Calculated properties

CIPS (CuInP2S6) (space group Cc, no. 9) | r²SCAN | electron DOS mass 0.40 mₑ | hole density-of-states effective mass 3.82 mₑ | minimum energy separation to the next conduction band for states near the CBM 0.19 eV | smallest principal value of the conduction-band effective mass tensor 0.27 mₑ | electron effective mass in the heaviest direction 0.99 mₑ | energy of the lowest opposite-spin conduction state above the conduction band minimum 0.00 eV